First-principles data

PBEsol gives CF₂Sc₂ in P3̄m1 a unit cell volume of 63.73 Å³, a number of formula units Z of 1 and a volume per atom of 12.75 Å³. PET-MAD-S 1.6 (machine-learned potential) predicts that BaInSnZn₂ in I4̄m2 has a volume of the conventional unit cell of 252.0 Å³, a number of formula units Z of 2 and a volume per atom of 25.20 Å³. r²SCAN gives TiTa4Cr5 in P4/mmm a volume of the unit cell of 144.9 Å³ and a number of formula units Z of 1. r²SCAN gives Ag₇Al₂Au₂ in C2/m a volume of the conventional unit cell of 379.5 Å³ and a number of formula units Z of 2. r²SCAN predicts that InIr₂NiZn₂Zr₃ in Amm2 has a unit cell volume (18 atoms) of 309.4 Å³. r2SCAN+rVV10 gives O₄RhV in P4̄2₁m a unit cell volume of 120.0 Å³, a number of formula units Z of 2 and a volume per atom of 10.00 Å³. r2SCAN+rVV10 predicts that BTe in Fmm2 has a unit cell volume of 339.1 Å³, a number of formula units Z of 8 and a volume per atom of 21.20 Å³. PBE gives Sc3Re2Ga3 in P63/mcm a cell volume V (16 atoms) of 279.2 Å³. r²SCAN predicts that ordered Sn₁.₂₅Si₀.₇₅GeC in Cm has a cell volume of 608.0 Å³, a number of atoms in the cell of 32 and a volume per atom of 19.00 Å³. PBE+U predicts that Ca3YFeO6 in R-3c has a unit-cell volume (hexagonal axes, Z = 6) of 862.6 Å³ and a volume per atom of 13.07 Å³. GFN1-xTB (tight binding) predicts that Ga2Al4SbPAs4 in C222 has a unit-cell volume (Z = 2) of 548.3 Å³. PBEsol predicts that ordered Mg₀.₂₅Zn₀.₇₅S₀.₅Se₀.₅ in Fmm2 has a unit cell volume of 691.7 Å³ and a number of atoms in the cell of 32.